crystal, space group, functional, remark, magnetic moment [μB/formula unit]
SnCl3, C2, r2SCAN+rVV10, -, 0.00
TiMnGa2, P4/mmm, DFT (r2SCAN), -, 3.02
Mg2NiO3, Immm, r2SCAN+U, -, 0.00
Cs2Ni4O7, P-31m, DFT (r2SCAN), -, 0.00
Cs2EuO2, P-1, DFT (r2SCAN), -, 6.5
Ba2HgAlSi2, P-6m2, DFT (r2SCAN), -, 0.00
Ba4CuNiTi2O12, Cm, DFT (r2SCAN), the magnetic order is undecided, 1.0
LiSr3AlSb2Se2, P2_1/c, DFT (r2SCAN), -, 0.00
BaMgF4, Cmc21, PBE0, -, 0.00
YMnO3, Cc, r2SCAN+U+rVV10, -, 4.0
Y3BiS6, P21/m, r2SCAN+D4, -, 0.00
AlPaBr6Cl2, Pm, DFT (r2SCAN), -, 0.00
Co3Al, Pm-3m, DFT (r2SCAN), -, 4.57
double perovskite Sr2CoOsO6, I4/m, DFT (r2SCAN), -, 0.00
NaMg7Hg23BS32, Cm, HSEsol, -, 0.00
MgPd72Si23, P1, DFT (r2SCAN), -, 0.00
Li2Ba3H4OCl2, I4/mmm, DFT (r2SCAN), -, 0.00
TaNbBe4, Immm, DFT (r2SCAN), -, 0.00
orthorhombic perovskite SrZrO3, Pnma, DFT (r2SCAN), -, 0.00
Sc3PbB, Pm-3m, DFT (r2SCAN), -, 0.00
spinel CdCr2S4, Fd-3m, DFT (LDA), -, 6.00
BaAlGeF, P3m1, r2SCAN+rVV10, -, 0.00
Ba5Pb2Te4, R-3m, optB86b-vdW, -, 0.00
ZrSe2, Fd-3m, hybrid DFT (HSE06), -, 0.00
DyNi2Si, Pnma, DFT (r2SCAN), 4f moments left out, 0.00
RbPa2S5, Immm, r2SCAN+rVV10, -, 1.00
Tl3AlF6, I4/m, r2SCAN+rVV10, -, 0.00
Fe2Co4InAl, R-3m, DFT (LDA), another spin order may be lower, 9.90
Rb2LaCl5, Pnma, DFT (r2SCAN), -, 0.00
CrGa, Pm-3m, AM05, -, 0.00
CrRh3, Pm-3m, mBEEF, other calculations of this phase find no net moment, 1.83
Cd4GeS6, Cc, DFT (r2SCAN), -, 0.00